Calculated properties

compound & space group & method & real part of the dielectric constant at a wavelength of 633 nm & imaginary relative permittivity (2nk) at 633 nm \\
\hline
CCr$_{2}$Ga & #194 & DFT (r2SCAN) & 6.4 & 22 \\